PBEsol+D3(BJ) predicts that hexagonal close-packed zinc (biaxial ε_∥ = -1.2%, (0001) plane) (remark: doubtful: the average over energy may be far from the value at the Fermi level itself, and can even change the other way) has a density of states within about 0.2 eV of the Fermi level of 0.189 states/eV per atom. r2SCAN gives LiPt₂ (space group Fd3̄m) a density of states within about 0.2 eV of the Fermi level of 0.351 states/eV per atom, a Drude plasma energy (mean over directions) of 5.740 eV and a resistivity times mean free path, ρλ (mean over directions) of 12.52 10⁻¹⁶ Ω m².